r2SCAN+U gives Cs2KTiF6 (cesium potassium titanium fluoride) (Immm, orthorhombic) a unit cell volume of 377.6 Å³, a number of atoms in the cell of 20 and a volume per atom of 18.88 Å³.
r2SCAN gives LaYTiO5 (lanthanum yttrium titanium oxide) (Pnma, orthorhombic) a unit cell volume of 460.5 Å³, a number of atoms in the cell of 32 and a volume per atom of 14.39 Å³.
r2SCAN+rVV10 gives Rb2PtZn intermetallic (P-3m1, trigonal) a volume of the unit cell of 136.9 Å³, a number of formula units Z of 1 and a volume per atom of 34.23 Å³.
LDA gives SnBrI3 (P21, monoclinic) a cell volume V of 409.9 Å³ and a number of atoms in the cell of 10.
r2SCANh gives LiNbRuPb (F-43m) a cell volume of 258.4 Å³ and a number of formula units Z of 4.
rev-vdW-DF2 predicts that Nb4Se3 (niobium selenide) (R-3m, rhombohedral) has a unit-cell volume (hexagonal axes) of 386.1 Å³ and a number of formula units Z of 3.
r2SCAN gives Nb4C3 (niobium carbide) (R3m, rhombohedral) a unit cell volume (hexagonal axes, Z = 3) of 262.6 Å³ and a volume per atom of 12.50 Å³.
PBEsol predicts that TiTaCu intermetallic (P4/nmm, tetragonal) has a unit cell volume (6 atoms) of 90.81 Å³ and a volume per atom of 15.14 Å³.